formula; symmetry; theory; mean on-site interatomic force constant (IFC) for Sc [N/m]; mean on-site interatomic force constant (IFC) for Ta [N/m]; mean on-site interatomic force constant (IFC) for Si [N/m]; mean on-site interatomic force constant (IFC) for O [N/m]
ScTaSi₂O₈; I4̄m2; r2SCAN; 268; 485; 739; 329